r2SCAN predicts that PtAl5 in I4/mcm has a net moment m per formula unit of 0.00 μ_B.
r2SCAN+U gives alpha-dicobalt silicate (remark: in its own antiferromagnetic order) a net moment m per formula unit of 0.00 μ_B.
r2SCAN predicts that TiV2Cr2 in Cmcm has a total spin moment of 0.00 μB per formula unit.
r2SCAN+rVV10 gives NpPd2Sb in Pnma (remark: the magnetic order is undecided) a net moment per formula unit of 4.1 μB.
r2SCAN gives Cu2GeO5 in P-1 a magnetic moment per formula unit of 0.00 μB.
PBE predicts that TiCo2Al3 in P-3m1 (remark: another spin order may be lower) has a net magnetic moment of 1.07 μB per formula unit.
optPBE-vdW predicts that Pt3CoCu6Al2 in Cm (remark: another spin order may be lower) has a net moment of 1.53 μB/formula unit.
r2SCAN gives Mg8IrAu7Sn8 in F-43m a net moment per formula unit of 0.00 μB.
SCAN+rVV10 gives Ta2MnCuPt12 in I4/mmm (remark: another spin order may be lower) a total magnetic moment of 4.94 μB per formula unit.
r2SCAN predicts that ZrFeRhGa in F-43m has a magnetic moment of 0.00 μB per formula unit.
r2SCAN gives Fe5Co2Ni3 in C2/m a magnetic moment of 20.75 μB per formula unit.
rVV10 gives hexagonal FeGe in P6/mmm (remark: in its own antiferromagnetic order) a net magnetic moment of 0.00 μB per formula unit.
r2SCAN predicts that LaMgSn in Pnma has a net moment per formula unit of 0.8 μB.
r2SCAN+rVV10 predicts that NaMgAl13Te20 in P1 has a total magnetic moment per formula unit of 0.00 μB.
r2SCAN+U predicts that Na2CoO3 in C2/m has a total magnetic moment per formula unit of 0.00 μB.
PBE+U predicts that EuCo9Au4 in I4/mcm (remark: another spin order may be lower) has a magnetic moment per formula unit of 8.51 μB.